DFT results

r2SCAN gives monoclinic Zn2La3Ge4 (C2/m, #12) a spectral position of the reflectivity minimum of 460 nm and a reflectance at the dip of 42 %.

r2SCAN gives monoclinic Ru2V5 (C2/m, #12) a spectral position of the reflectivity minimum of 520 nm and a reflectance at the dip of 59 %.